crystal	symmetry	system	method	remark	result
HRhS₂	Pmn2₁	two-dimensional crystal, 1 monolayer	TM	doubtful	mh* (harmonic average over directions) 0.369 m₀
K₂Se₂	P-62m	-	HSE06 + spin-orbit coupling	-	intrinsic a-axis conductivity per unit relaxation time (σa/τ) at T = 900 K 0.00013 ×10¹⁸ per Ω m s; relaxation-time-normalized electrical conductivity of the undoped crystal parallel to the c axis at 900 K 0.0028 ×10¹⁸ per Ω m s
CrF₆Xe	P2₁/c	-	r2SCAN+U+rVV10 and HSE06	-	high-frequency dielectric constant ε∞ 2.45; ionic contribution to the dielectric constant 2.02; index of refraction 1.57; optical birefringence 0.210; sub-gap reflectivity R 0.049; electronic polarizability 10.2 Å³ per formula unit
Hg2Cd2ZnSe5	I-4m2	electrons	HSE06 + spin-orbit coupling	-	peak thermoelectric power factor per relaxation time at 300 K 1.0 ×10¹⁰ W/(m K² s); peak thermoelectric power factor per relaxation time at 600 K 2.8 ×10¹⁰ W/(m K² s); peak thermoelectric power factor per relaxation time at 900 K 5.1 ×10¹⁰ W/(m K² s)
C₁₂H₁₅ClFN	P2₁	-	r2SCAN+rVV10	-	energy above the hull (EAH) 219 meV atom⁻¹; E_coh 4.63 eV per atom; crystal density 1.30 g/cm^3
MgTe	P6₃/m	-	r2SCAN+rVV10	-	mean Bader charge on magnesium atoms 1.61 e; mean Bader charge on tellurium atoms -1.61 e
Br₆PdSe₂	P-1	-	r2SCAN+rVV10	-	mean Bader charge on palladium atoms 0.35 e; mean Bader charge on selenium atoms 0.49 e; mean Bader charge on bromine atoms -0.22 e
Te₃Tl₂	C2/c	-	r2SCAN + spin-orbit coupling	The undoped crystal's own electrons and holes change the coefficient by 10 μV/K or more up to 10¹⁸ per cm³ at 600 K and up to 10¹⁹ at 900 K, and the second set's often at heavier doping and lower temperature too. Those values, of which some even have their sign reversed, hang on the gap, and on giving electrons and holes the same relaxation time. r2SCAN usually makes a gap too narrow. HSE06 gives these bands a gap of 0.68 eV	intrinsic Seebeck coefficient at 300 K -367 uV/K; intrinsic Seebeck coefficient at 600 K -244 uV/K; intrinsic Seebeck coefficient at 900 K -208 uV/K